DFT results

Be2Zn2Se3S (Cm) by r²SCAN+D3(BJ)-ATM (remark: doubtful: it includes the strain energy of another functional's geometry) => ΔH_mix relative to BeZnSe2 (Cm) and BeZnS2 (Cm) 13.45 meV/atom